DFT results

HSE06 run on orthorhombic CuCs2P [Cmcm, No. 63], temperature: 300 finished: BTE-predicted c-direction phonon thermal conductivity κph at room temperature in HSE06 = 0.66 W/mK
HSE06 run on tetragonal HgMgSi2As4 [I-4, No. 82], temperature: 300, grain: 50 finished: BTE-predicted c-direction phonon thermal conductivity κph at room temperature in HSE06 = 4.09 W/mK, ratio of polycrystalline to single-crystal lattice thermal conductivity for 50 nm grains at room temperature in HSE06 = 40 %
HSE06 run on monoclinic AlRu2P [P21, No. 4], temperature: 300 finished: BTE-predicted c-direction phonon thermal conductivity κph at room temperature in HSE06 = 13.62 W/mK, κL enhancement of the isotopically pure crystal over natural abundance at room temperature in HSE06 = 3.5 %
HSE06 run on tetragonal BeMgSe2 [I-42d, No. 122], temperature: 300 finished: BTE-predicted c-direction phonon thermal conductivity κph at room temperature in HSE06 = 17.34 W/mK
HSE06 run on AlSb, temperature: 300 finished: BTE-predicted c-direction phonon thermal conductivity κph at room temperature in HSE06 = 60.69 W/mK [experiment: thermal conductivity = 0.6 W/(cm K) (298 K, lattice part)]
HSE06 run on tetragonal AlCoZnO4 [P4122, No. 91], temperature: 300 finished: BTE-predicted c-direction phonon thermal conductivity κph at room temperature in HSE06 = 39.63 W/mK
HSE06 run on orthorhombic MgSiN2 [Pna21], temperature: 300 finished: BTE-predicted c-direction phonon thermal conductivity κph at room temperature in HSE06 = 59.03 W/mK [experiment: thermal conductivity = 21.9 W/(m K) (ceramic)]
HSE06 run on orthorhombic CdGeAsP [I212121, No. 24], temperature: 300 finished: BTE-predicted c-direction phonon thermal conductivity κph at room temperature in HSE06 = 8.80 W/mK